{"formula": "βII-lithium iron silicate", "case": "absolute temperature 600 K", "xc": "r2SCAN+U", "third-order force as a percentage of the second-order force for classical thermal displacements": 22, "percentage contribution of four-phonon processes to the scattering of heat-carrying phonons": 11, "coherences' conductivity κ_C as a percentage of total lattice thermal conductivity": 12}
{"formula": "In3PS3", "sg": "Pmn21", "case": "absolute temperature 600 K", "xc": "r2SCAN+rVV10", "third-order force as a percentage of the second-order force for classical thermal displacements": 27, "percentage contribution of four-phonon processes to the scattering of heat-carrying phonons": 42, "coherences' conductivity κ_C as a percentage of total lattice thermal conductivity": 11}
{"formula": "NASICON-type lithium iron(III) phosphate", "case": "absolute temperature 600 K", "xc": "r2SCAN+U", "third-order force as a percentage of the second-order force for classical thermal displacements": 20, "percentage contribution of four-phonon processes to the scattering of heat-carrying phonons": 21, "coherences' conductivity κ_C as a percentage of total lattice thermal conductivity": 49}
{"formula": "Sc2Te3", "sg": "P21/m", "case": "at 300 K", "xc": "r2SCAN+rVV10", "third-order force as a percentage of the second-order force for classical thermal displacements": 19, "percentage contribution of four-phonon processes to the scattering of heat-carrying phonons": 5, "coherences' conductivity κ_C as a percentage of total lattice thermal conductivity": 3}
{"formula": "CaAl2Sb2O7", "sg": "R32", "case": "absolute temperature 300 K", "xc": "r2SCAN meta-GGA", "third-order force as a percentage of the second-order force for classical thermal displacements": 16, "percentage contribution of four-phonon processes to the scattering of heat-carrying phonons": 7, "coherences' conductivity κ_C as a percentage of total lattice thermal conductivity": 4}
{"formula": "SrCaZn2F8", "sg": "I-4", "case": "absolute temperature 300 K", "xc": "r2SCAN meta-GGA", "third-order force as a percentage of the second-order force for classical thermal displacements": 25, "percentage contribution of four-phonon processes to the scattering of heat-carrying phonons": 20, "coherences' conductivity κ_C as a percentage of total lattice thermal conductivity": 34}
{"formula": "Cu(IO3)2·2H2O", "sg": "P21/c", "case": "at 300 K", "xc": "r2SCAN+rVV10", "third-order force as a percentage of the second-order force for classical thermal displacements": 19, "percentage contribution of four-phonon processes to the scattering of heat-carrying phonons": 10, "coherences' conductivity κ_C as a percentage of total lattice thermal conductivity": 17}
{"formula": "LaNiTeO6", "sg": "C2", "case": "absolute temperature 300 K", "xc": "r2SCAN+U", "third-order force as a percentage of the second-order force for classical thermal displacements": 14, "percentage contribution of four-phonon processes to the scattering of heat-carrying phonons": 4, "coherences' conductivity κ_C as a percentage of total lattice thermal conductivity": 3}
{"formula": "YScSi2O7", "sg": "C2", "case": "at 300 K", "xc": "r2SCAN meta-GGA", "third-order force as a percentage of the second-order force for classical thermal displacements": 13, "percentage contribution of four-phonon processes to the scattering of heat-carrying phonons": 8, "coherences' conductivity κ_C as a percentage of total lattice thermal conductivity": 4}
{"formula": "pyrite-type magnesium fluoride", "case": "absolute temperature 300 K", "xc": "r2SCAN meta-GGA", "third-order force as a percentage of the second-order force for classical thermal displacements": 17, "percentage contribution of four-phonon processes to the scattering of heat-carrying phonons": 6, "coherences' conductivity κ_C as a percentage of total lattice thermal conductivity": 9}
{"formula": "Sr2Mg(BO3)2", "sg": "C2/m", "case": "absolute temperature 300 K", "xc": "r2SCAN meta-GGA", "third-order force as a percentage of the second-order force for classical thermal displacements": 13, "percentage contribution of four-phonon processes to the scattering of heat-carrying phonons": 8, "coherences' conductivity κ_C as a percentage of total lattice thermal conductivity": 7}
{"formula": "BaPt(BO3)2", "sg": "R-3", "case": "absolute temperature 600 K", "xc": "r2SCAN meta-GGA", "third-order force as a percentage of the second-order force for classical thermal displacements": 19, "percentage contribution of four-phonon processes to the scattering of heat-carrying phonons": 15, "coherences' conductivity κ_C as a percentage of total lattice thermal conductivity": 9}
{"formula": "CdI2-type hafnium diselenide", "case": "absolute temperature 600 K", "xc": "r2SCAN+rVV10", "third-order force as a percentage of the second-order force for classical thermal displacements": 25, "percentage contribution of four-phonon processes to the scattering of heat-carrying phonons": 11, "coherences' conductivity κ_C as a percentage of total lattice thermal conductivity": 2}
{"formula": "YAuGeS3", "sg": "Pnma", "case": "at 300 K", "xc": "r2SCAN meta-GGA", "third-order force as a percentage of the second-order force for classical thermal displacements": 21, "percentage contribution of four-phonon processes to the scattering of heat-carrying phonons": 24, "coherences' conductivity κ_C as a percentage of total lattice thermal conductivity": 36}
{"formula": "Cs2Mn3Te4", "sg": "Ibam", "case": "absolute temperature 300 K", "xc": "r2SCAN+rVV10", "third-order force as a percentage of the second-order force for classical thermal displacements": 25, "percentage contribution of four-phonon processes to the scattering of heat-carrying phonons": 14, "coherences' conductivity κ_C as a percentage of total lattice thermal conductivity": 10}
{"formula": "Cu3NbSeS3", "sg": "R3m", "case": "absolute temperature 300 K", "xc": "r2SCAN meta-GGA", "third-order force as a percentage of the second-order force for classical thermal displacements": 19, "percentage contribution of four-phonon processes to the scattering of heat-carrying phonons": 9, "coherences' conductivity κ_C as a percentage of total lattice thermal conductivity": 2}